Calculated properties

MnRh2Si2 (space group Pnma, #62) was studied in r2SCAN, where its unit cell volume equals 283.0 Å³ and its number of atoms in the cell equals 20. Within PBE, Ga3Al3As2PSb3 (space group P31c, #159) is found to have a unit cell volume (Z = 2) of 626.9 Å³. In2Al2N3As (space group Pmm2) was studied in HSE06, where its unit cell volume (Z = 1) equals 122.1 Å³. LaNiO3 (space group R-3c, #167) was studied in HSE06, where its unit cell volume (hexagonal axes) equals 330.0 Å³ and its number of formula units Z equals 6.